vdW-DF-cx predicts that neutral V_Rh in B1 Rh6 Sn4 (#194) (44-atom cell, from the pure elements) (remark: doubtful: it includes the strain energy of another functional's geometry) has an E_form of 1.3 eV.